First-principles data

ordered Sc0.125Ga0.875N (Cm), vacant Sc site (VSc) / r²SCAN with HSE06 band edges / (0/-) defect level above the top of the valence band: 1.85 eV / (0/-) defect level below the bottom of the conduction band: 1.54 eV / (2-/3-) defect level above the top of the valence band: 2.65 eV / (2-/3-) defect level below the bottom of the conduction band: 0.73 eV
Mg3ZnO4 (Cm), Li on Mg's site, site 2a at 0.25 0 0.92 / r²SCAN with HSE06 band edges (remark: further charges may be stable) / (0/-) defect level above the top of the valence band: 1.52 eV / (0/-) defect level below the bottom of the conduction band: 2.80 eV